r2SCAN+rVV10 run on Y2PI2 (space group P-3m1) finished: formation energy relative to the convex hull = 0.0 meV atom⁻¹, cohesive energy per atom = 4.80 eV/atom, D(E_F) = 0.28 per eV per atom, unenhanced Sommerfeld coefficient γ = 3.30 mJ/(mol K²), mass density = 5.03 g cm⁻³, formation enthalpy with spin-orbit coupling = -1.760 eV/atom
DFT (r2SCAN) run on ScYZn (space group Pnma) finished: formation energy relative to the convex hull = 4 meV atom⁻¹, cohesive energy per atom = 3.49 eV/atom, D(E_F) = 0.25 per eV per atom, unenhanced Sommerfeld coefficient γ = 1.77 mJ/(mol K²), mass density = 4.79 g cm⁻³
DFT (r2SCAN) run on AlY (space group Cmcm) finished: formation energy relative to the convex hull = 9 meV atom⁻¹, cohesive energy per atom = 4.33 eV/atom, D(E_F) = 0.64 per eV per atom, unenhanced Sommerfeld coefficient γ = 3.02 mJ/(mol K²), mass density = 3.76 g cm⁻³ [observed: density = 3.921 g/cm³ (X-ray density)]
r2SCAN+rVV10 run on AuBi2Sn3Sr3 (space group P-62m) finished: formation energy relative to the convex hull = 51 meV atom⁻¹, cohesive energy per atom = 3.47 eV/atom, D(E_F) = 0.47 per eV per atom, unenhanced Sommerfeld coefficient γ = 9.99 mJ/(mol K²), mass density = 7.46 g cm⁻³, formation enthalpy with spin-orbit coupling = -0.681 eV/atom